{"compound": "MnSnAs₂", "space_group": "I4̄2d", "method": "r²SCAN+rVV10", "magnetic moment [μB per formula unit]": 0.00}